DFT results

Formula & Symmetry & Functional & Remark & First plasmon energy E_p (best-conducting or mean polarisation) [eV] \\
\hline
monoclinic BaGaBi₂ & C2/c & r²SCAN, for the best-conducting or the mean polarisation & above a zero of ε1 at 0.94 eV that is too damped to count & 10.70 \\